compound & theory & remark & result \\
\hline
non-crystalline silicon titanium aluminum zirconium oxide (Si0.61Ti0.25Al0.08Zr0.06O1.96) & r2SCAN+rVV10 & a learned potential made the glass & harmonic heat capacity (100 K) 0.253 J/(g K); harmonic heat capacity (150 K) 0.396 J/(g K); harmonic heat capacity (200 K) 0.514 J/(g K); harmonic heat capacity (250 K) 0.610 J/(g K); harmonic heat capacity (300 K) 0.689 J/(g K); harmonic heat capacity (400 K) 0.805 J/(g K) \\
non-crystalline Te-Ge-In (38 at.% Ge and 12 at.% In, balance Te) & r2SCAN+rVV10 & a learned potential made the glass & harmonic heat capacity (500 K) 0.235 J/(g K); harmonic heat capacity (600 K) 0.235 J/(g K) \\
non-crystalline Te-As (35 at.% As, balance Te) & r2SCAN+rVV10 & a learned potential made the glass & harmonic heat capacity (500 K) 0.226 J/(g K); harmonic heat capacity (600 K) 0.227 J/(g K) \\
amorphous As49Te30Se21 & r2SCAN+rVV10 & a learned potential made the glass & harmonic heat capacity (100 K) 0.201 J/(g K); harmonic heat capacity (150 K) 0.234 J/(g K); harmonic heat capacity (200 K) 0.249 J/(g K); harmonic heat capacity (250 K) 0.257 J/(g K); harmonic heat capacity (300 K) 0.261 J/(g K); harmonic heat capacity (400 K) 0.266 J/(g K) \\
amorphous Hf44Sc44Y12 oxide & r2SCAN+rVV10 & a learned potential made the glass & harmonic heat capacity (100 K) 0.149 J/(g K); harmonic heat capacity (150 K) 0.232 J/(g K); harmonic heat capacity (200 K) 0.298 J/(g K); harmonic heat capacity (250 K) 0.345 J/(g K); harmonic heat capacity (300 K) 0.380 J/(g K); harmonic heat capacity (400 K) 0.422 J/(g K) \\
amorphous Ta73Ni27 & r2SCAN meta-GGA & a learned potential made the glass; some cells are partly ordered & harmonic heat capacity (100 K) 0.121 J/(g K); harmonic heat capacity (150 K) 0.143 J/(g K); harmonic heat capacity (200 K) 0.153 J/(g K); harmonic heat capacity (250 K) 0.159 J/(g K); harmonic heat capacity (300 K) 0.161 J/(g K); harmonic heat capacity (400 K) 0.165 J/(g K) \\
non-crystalline Te-Sb (22 at.% Sb, balance Te) & r2SCAN+rVV10 & a learned potential made the glass & harmonic heat capacity (100 K) 0.170 J/(g K); harmonic heat capacity (150 K) 0.184 J/(g K); harmonic heat capacity (200 K) 0.189 J/(g K); harmonic heat capacity (250 K) 0.192 J/(g K); harmonic heat capacity (300 K) 0.194 J/(g K); harmonic heat capacity (400 K) 0.195 J/(g K) \\
non-crystalline Te-Si-Ge (22 at.% Si and 20 at.% Ge, balance Te) & r2SCAN+rVV10 & a learned potential made the glass & harmonic heat capacity (500 K) 0.257 J/(g K); harmonic heat capacity (600 K) 0.259 J/(g K) \\
non-crystalline tantalum barium silicon oxide (Ta0.59Ba0.23Si0.18O2.065) & r2SCAN+rVV10 & a learned potential made the glass & harmonic heat capacity (100 K) 0.146 J/(g K); harmonic heat capacity (150 K) 0.206 J/(g K); harmonic heat capacity (200 K) 0.253 J/(g K); harmonic heat capacity (250 K) 0.288 J/(g K); harmonic heat capacity (300 K) 0.316 J/(g K); harmonic heat capacity (400 K) 0.353 J/(g K) \\
non-crystalline Se-Si (21 at.% Si, balance Se) & r2SCAN+rVV10 & a learned potential made the glass & harmonic heat capacity (500 K) 0.352 J/(g K); harmonic heat capacity (600 K) 0.356 J/(g K) \\
amorphous Hf67Si14Ba13Al6 oxide & r2SCAN+rVV10 & a learned potential made the glass & harmonic heat capacity (500 K) 0.361 J/(g K); harmonic heat capacity (600 K) 0.374 J/(g K) \\
non-crystalline Te-As-Ge (13 at.% As and 10 at.% Ge, balance Te) & r2SCAN+rVV10 & a learned potential made the glass & harmonic heat capacity (500 K) 0.214 J/(g K); harmonic heat capacity (600 K) 0.215 J/(g K) \\
amorphous Zn55Sn30In15 oxide & r2SCAN+rVV10 & a learned potential made the glass & harmonic heat capacity (100 K) 0.193 J/(g K); harmonic heat capacity (150 K) 0.277 J/(g K); harmonic heat capacity (200 K) 0.341 J/(g K); harmonic heat capacity (250 K) 0.388 J/(g K); harmonic heat capacity (300 K) 0.421 J/(g K); harmonic heat capacity (400 K) 0.463 J/(g K) \\
non-crystalline zinc silicon tungsten oxide (Zn0.5Si0.3W0.2O1.7) & r2SCAN+rVV10 & a learned potential made the glass & harmonic heat capacity (500 K) 0.547 J/(g K); harmonic heat capacity (600 K) 0.571 J/(g K) \\
non-crystalline tantalum gallium hafnium oxide (Ta0.57Ga0.31Hf0.12O2.13) & r2SCAN+rVV10 & a learned potential made the glass & harmonic heat capacity (500 K) 0.381 J/(g K); harmonic heat capacity (600 K) 0.395 J/(g K) \\
amorphous Ti59Zr24Co17 & r2SCAN meta-GGA & a learned potential made the glass & harmonic heat capacity (100 K) 0.263 J/(g K); harmonic heat capacity (150 K) 0.332 J/(g K); harmonic heat capacity (200 K) 0.364 J/(g K); harmonic heat capacity (250 K) 0.381 J/(g K); harmonic heat capacity (300 K) 0.391 J/(g K); harmonic heat capacity (400 K) 0.401 J/(g K) \\
a-Co-Fe-B (43 at.% Fe and 13 at.% B, balance Co) & r2SCAN meta-GGA & a learned potential made the glass & harmonic heat capacity (500 K) 0.464 J/(g K); harmonic heat capacity (600 K) 0.471 J/(g K) \\
non-crystalline tantalum silicon oxide (Ta0.62Si0.38O2.31) & r2SCAN+rVV10 & a learned potential made the glass & harmonic heat capacity (100 K) 0.146 J/(g K); harmonic heat capacity (150 K) 0.217 J/(g K); harmonic heat capacity (200 K) 0.274 J/(g K); harmonic heat capacity (250 K) 0.318 J/(g K); harmonic heat capacity (300 K) 0.354 J/(g K); harmonic heat capacity (400 K) 0.404 J/(g K) \\
a-Zr-Si (22 at.% Si, balance Zr) & r2SCAN meta-GGA & a learned potential made the glass & harmonic heat capacity (100 K) 0.204 J/(g K); harmonic heat capacity (150 K) 0.255 J/(g K); harmonic heat capacity (200 K) 0.280 J/(g K); harmonic heat capacity (250 K) 0.294 J/(g K); harmonic heat capacity (300 K) 0.302 J/(g K); harmonic heat capacity (400 K) 0.311 J/(g K) \\
amorphous Zn62In17Ge15Ga6 oxide & r2SCAN+rVV10 & a learned potential made the glass & harmonic heat capacity (100 K) 0.217 J/(g K); harmonic heat capacity (150 K) 0.308 J/(g K); harmonic heat capacity (200 K) 0.376 J/(g K); harmonic heat capacity (250 K) 0.427 J/(g K); harmonic heat capacity (300 K) 0.463 J/(g K); harmonic heat capacity (400 K) 0.510 J/(g K) \\
non-crystalline Se-Si-Ge (32 at.% Si and 25 at.% Ge, balance Se) & r2SCAN+rVV10 & a learned potential made the glass & harmonic heat capacity (100 K) 0.228 J/(g K); harmonic heat capacity (150 K) 0.290 J/(g K); harmonic heat capacity (200 K) 0.328 J/(g K); harmonic heat capacity (250 K) 0.351 J/(g K); harmonic heat capacity (300 K) 0.366 J/(g K); harmonic heat capacity (400 K) 0.383 J/(g K) \\
amorphous Al64P25B11 oxide & r2SCAN+rVV10 & a learned potential made the glass & harmonic heat capacity (500 K) 1.00 J/(g K); harmonic heat capacity (600 K) 1.07 J/(g K) \\
a-Ni-B (26 at.% B, balance Ni) & r2SCAN meta-GGA & a learned potential made the glass & harmonic heat capacity (500 K) 0.504 J/(g K); harmonic heat capacity (600 K) 0.514 J/(g K) \\
a-Fe-B-C-Ta (22 at.% B, 6 at.% C and 5 at.% Ta, balance Fe) & r2SCAN meta-GGA & a learned potential made the glass & harmonic heat capacity (100 K) 0.203 J/(g K); harmonic heat capacity (150 K) 0.296 J/(g K); harmonic heat capacity (200 K) 0.356 J/(g K); harmonic heat capacity (250 K) 0.394 J/(g K); harmonic heat capacity (300 K) 0.420 J/(g K); harmonic heat capacity (400 K) 0.451 J/(g K) \\
a-Fe-B-Ta (16 at.% B and 8 at.% Ta, balance Fe) & r2SCAN meta-GGA & a learned potential made the glass & harmonic heat capacity (500 K) 0.404 J/(g K); harmonic heat capacity (600 K) 0.410 J/(g K) \\
amorphous Al51Mg29Y20 oxynitride with 11% N & r2SCAN+rVV10 & a learned potential made the glass & harmonic heat capacity (100 K) 0.225 J/(g K); harmonic heat capacity (150 K) 0.375 J/(g K); harmonic heat capacity (200 K) 0.502 J/(g K); harmonic heat capacity (250 K) 0.601 J/(g K); harmonic heat capacity (300 K) 0.676 J/(g K); harmonic heat capacity (400 K) 0.776 J/(g K) \\
non-crystalline B-C (49 at.% C, balance B, 1.772 g/cm3) & r2SCAN+rVV10 & a learned potential made the glass & harmonic heat capacity (500 K) 1.52 J/(g K); harmonic heat capacity (600 K) 1.68 J/(g K) \\
non-crystalline zirconium hafnium tantalum oxide (Zr0.44Hf0.37Ta0.19O2.095) & r2SCAN+rVV10 & a learned potential made the glass & harmonic heat capacity (100 K) 0.135 J/(g K); harmonic heat capacity (150 K) 0.205 J/(g K); harmonic heat capacity (200 K) 0.261 J/(g K); harmonic heat capacity (250 K) 0.303 J/(g K); harmonic heat capacity (300 K) 0.333 J/(g K); harmonic heat capacity (400 K) 0.372 J/(g K) \\
amorphous Sn79Ge16Ga5 oxide & r2SCAN+rVV10 & a learned potential made the glass & harmonic heat capacity (500 K) 0.467 J/(g K); harmonic heat capacity (600 K) 0.484 J/(g K) \\
amorphous La36Si34Al30 oxynitride with 15% N & r2SCAN+rVV10 & a learned potential made the glass & harmonic heat capacity (100 K) 0.195 J/(g K); harmonic heat capacity (150 K) 0.290 J/(g K); harmonic heat capacity (200 K) 0.366 J/(g K); harmonic heat capacity (250 K) 0.427 J/(g K); harmonic heat capacity (300 K) 0.475 J/(g K); harmonic heat capacity (400 K) 0.543 J/(g K) \\
non-crystalline hafnium silicon aluminum oxide (Hf0.51Si0.38Al0.11O1.945) & r2SCAN+rVV10 & a learned potential made the glass & harmonic heat capacity (500 K) 0.455 J/(g K); harmonic heat capacity (600 K) 0.477 J/(g K) \\
a-Fe-B-Hf (20 at.% B and 19 at.% Hf, balance Fe) & r2SCAN meta-GGA & a learned potential made the glass & harmonic heat capacity (500 K) 0.337 J/(g K); harmonic heat capacity (600 K) 0.342 J/(g K) \\